Simulation summary

crystal	symmetry	functional	result
monoclinic C2MgN2Se2	P2_1/c, no. 14	rVV10	cell volume V 276.0 Å³; number of atoms in the cell 14
orthorhombic Cu2ZnSnSe2S2	Fmm2, no. 42	DFT (r2SCAN)	volume of the unit cell (32 atoms) 684.5 Å³
B1 GaP	-	RPBE+D3	unit cell volume (8 atoms) 137.3 Å³; volume per atom 17.17 Å³
monoclinic BaNiSn	C2/m, no. 12	r2SCAN+rVV10	cell volume 327.8 Å³; number of formula units Z 4
hexagonal Ti2Mn3Fe	P6_3/mmc, no. 194	DFT (r2SCAN)	unit-cell volume 158.2 Å³; number of atoms in the cell 12
orthorhombic Cu6Zn5Ga	Cmmm, no. 65	DFT (r2SCAN)	volume of the unit cell 300.7 Å³; number of formula units Z 2
orthorhombic Cu2AlBS4	Aem2, no. 39	DFT (PBEsol)	conventional cell volume (32 atoms) 512.7 Å³
MnP-type VAs	-	DFT (PBEsol)	unit cell volume (Z = 4) 117.6 Å³